Simulation summary

| Compound | Symmetry | Method | Transparency bandwidth above the lowest plasmon energy [eV] | Width of the spectral range with hyperbolic behavior [eV] | C*ab | L* value | red–green coordinate a* | b* color value (+ yellow, − blue) |
|---|---|---|---|---|---|---|---|---|
| rhombohedral Sc4Se3S | R-3m | r²SCAN | 0.00 | 0.14 | 54 | 74 | -2 | 54 |